Computed values

r2SCAN+rVV10 predicts that neutral v_In in rhombohedral InGa4Sb5 (space group R3m) (In-rich conditions) has a unrelaxed formation energy of 2.81 eV.
r2SCAN+rVV10 with HSE06 band edges predicts that the Ag2SiO3 (001)/Si (110) interface has a valence offset (film less substrate) of -0.980 eV and a conduction offset (film less substrate) of -0.0764 eV.
r2SCAN+rVV10 predicts that Ba4AuTe3 (space group Pmmm) has a site moments (Au) of 0.09 μB.
r²SCAN predicts that interstitial arsenic diffusion in diamond-cubic Si (q = +1) (remark: In r2SCAN a form with the displaced host atom further from the guest, or the host further rearranged, lies up to 0.1 eV below the lowest compact form) has a migration barrier (in all three dimensions) of 0.11 eV.
r²SCAN predicts that Na2BaSi2O6 (space group P21) has a formation energy of -2.86 eV per atom.
r2SCAN+U gives trigonal Tl3Mg2VF9 (space group P-3m1) a mean Bader charge (Tl) of 0.87 e, a mean Bader charge (Mg) of 1.80 e, a mean Bader charge (V) of 1.63 e and a mean Bader charge (F) of -0.87 e.
r²SCAN gives tetragonal Be3P2 (space group P4_2/nmc) (temperature: 600 K) a cubic forces at classical thermal displacements percent of harmonic of 29, a four phonon percent of heat carrying phonons scattering of 14 and a tunnelling percent of conductivity of 15.
r²SCAN gives tetragonal CaPdF4 (space group I4/mcm) a mean phonon frequency (Ca) of 217 cm-1, a mean phonon frequency (Pd) of 192 cm-1 and a mean phonon frequency (F) of 298 cm-1.
r²SCAN predicts that orthorhombic ScZr2Bi (space group Cmcm) has a largest atomic moment of 0.46 μB, a magnetisation of 0.00 T, a size of the spin polarisation at Fermi level of 0.00 % and a lead of parallel spins over the best other order of -10.6 meV per magnetic atom.
r2SCAN+rVV10 predicts that monoclinic PdSnSe4 (space group C2/m) has an exfoliation energy of 24.2 meV/Å², an exfoliation energy of 99 meV/atom and a layer ionisation energy of 5.91 eV.
GGA-PBEsol gives Sr2Ag2PBi (space group P3m1) a volume of 25.9 Å³ per atom.
MACE-MPA-0 (machine-learned potential) predicts that Zn2GaAl (space group C2/m) (at 16 GPa) has a lowest optical phonon at the zone centre (negative if imaginary) of 72.30 cm⁻¹.
r²SCAN gives tetragonal Ta2Co2InSb (space group I-42d) an energy above hull of 17 meV/atom, a cohesive energy of 5.26 eV/atom, a density of 11.5 g/cm³ and a formation energy with spin-orbit coupling of -0.202 eV/atom.
r²SCAN gives monoclinic Na3LiPu2S6 (space group C2/m) a formation energy of -1.69 eV per atom.
r2SCAN+rVV10 with HSE06 band edges predicts that v_N in tetragonal C4H6AgN3 (space group I-42d) (8d: 0.02, 0.25, 0.12) has a zero phonon line (hole capture at charge -1) of 2.82 eV, a relaxation energy (hole capture at charge -1) of 0.43 eV, a mean phonon energy (hole capture at charge -1) of 109 meV, an emission peak if radiative (hole capture at charge -1) of 2.39 eV and an emission width at 300 K (hole capture at charge -1) of 0.52 eV.
r2SCAN+rVV10 predicts that the tetragonal Sc2SbTe (001) surface (space group P4/mmm) (terminated by ScSb over ScTe) has a work function of 3.87 eV.
GGA-PBEsol predicts that tetragonal ZrNi2SiGe (space group I4mm) (1/1 superlattice) has a formation energy of -0.77 eV per atom.
HSE06+D3 gives a two-dimensional (2D) nanosheet of SrH2S2 (bilayer, 180° twist, H on top of S) an electron affinity of 1.10 eV.
r2SCAN+rVV10 predicts that rhombohedral CaRhSb2 (space group R3m) has a resistivity times mean free path along worst axis of 43.5 ×10⁻¹⁶ Ω m².
GGA-PBEsol predicts that the rhombohedral Pb2Sn2SeTe3 (10-10) surface (space group R-3m) (6.4 Å thick) has a surface electron affinity of 4.28 eV.
r2SCAN with HSE06 band edges predicts that Si_Al in monoclinic Al7BN8 (space group Cm) (2a position (0.52, 0, 0.0), optimal growth conditions for forming this defect) has a formation energy with Fermi level in mid gap of -0.65 eV.
BEEF-vdW gives orthorhombic Na2GeClBr3 (space group Immm) a formation energy of -1.23 eV per atom.
r²SCAN gives monoclinic Ba2SrPbTeS3 (space group Pm) a mean electronic relative permittivity of 5.835 and a long-wavelength refractive index (mean over directions) of 2.416.
r²SCAN gives Zr3Zn3Ga (space group Imm2) a states at the Fermi level per eV per atom of its element (Zr 4d) of 1.18, a states at the Fermi level per eV per atom of its element (Zn 3d) of 0.022, a states at the Fermi level per eV per atom of its element (Ga 4s) of 0.013 and a states at the Fermi level per eV per atom of its element (Ga 4p) of 0.20.